Computed values

| compound | space group | functional | result |
|---|---|---|---|
| Ba17CdCr12S36 | P1 | r2SCAN | unit cell volume (Z = 1) 1573 Å³ |
| Al2Se3 | Pna21 | PBEsol | unit cell volume 859.2 Å³; number of atoms in the cell 40 |
| MoPtTi2 | P4/mmm | mBEEF | unit cell volume (Z = 1) 61.29 Å³ |
| BiCaCu | P4/nmm | r2SCAN | unit cell volume 146.2 Å³; number of formula units Z 2 |
| AlBN3Sc | P3m1 | PBEsol | unit cell volume 49.67 Å³; number of formula units Z 1 |
| In2B5P2Sb5 | Cm | PBEsol | unit cell volume 523.6 Å³; number of formula units Z 2 |
| Mg3Pb2Pd4 | P-3m1 | r2SCAN | unit cell volume 162.3 Å³; number of atoms in the cell 9; volume per atom 18.04 Å³ |
| CsLi6NaO20Si8 | Pm | r²SCAN+rVV10 | unit cell volume 478.8 Å³; number of formula units Z 1 |
| Rh5Ta3 | Cmmm | HISS | unit cell volume (16 atoms) 239.8 Å³ |
| MnVO4 | C2/m | r²SCAN+U+rVV10 | unit cell volume 283.0 Å³; number of formula units Z 4 |
| B2Fe2Ho | I4/mmm | MACE-MPA-0 (machine-learned potential) | unit cell volume (10 atoms) 122.7 Å³ |
| krautite (MnHAsO4·H2O) | - | r²SCAN+U+rVV10 | unit cell volume 842.4 Å³; number of formula units Z 8 |
| C2In2TaZr3 | P3m1 | r²SCAN+rVV10 | unit cell volume (8 atoms) 139.4 Å³ |
| Ba2NNa | R3m | r2SCAN | unit cell volume (hexagonal axes, Z = 3) 439.4 Å³ |
| hexagonal close-packed Tc | - | r²SCAN+rVV10 | unit cell volume 28.20 Å³; number of atoms in the cell 2 |
| AgHO6V2 | C2/c | r2SCAN | unit cell volume (Z = 4) 571.6 Å³ |
| AlNb3O6 | R-3 | r2SCAN | unit cell volume (hexagonal axes, Z = 6) 753.6 Å³ |
| PtZn5 | P2/m | r2SCAN | unit cell volume 83.75 Å³; number of formula units Z 1; volume per atom 13.96 Å³ |
| ZrNbRu2Si2 | Pm | PBE | unit cell volume (18 atoms) 278.0 Å³ |
| Ga2AlIn2Sb5 | R3m | PET-OMat-S (machine-learned potential) | unit cell volume (hexagonal axes, 30 atoms) 979.4 Å³; volume per atom 32.65 Å³ |
| AgMgInSe3 | Cm | r2SCAN | unit cell volume (12 atoms) 330.0 Å³; volume per atom 27.50 Å³ |
| InSb2Sn | Cmmm | HSE06 | unit cell volume (8 atoms) 227.7 Å³ |
| GaLaMgPd2 | I-4m2 | rev-vdW-DF2 | unit cell volume 208.0 Å³; number of atoms in the cell 10 |
| K2SiAsP | Ima2 | PET-OMAD-S (machine-learned potential) | unit cell volume (20 atoms) 557.1 Å³; volume per atom 27.86 Å³ |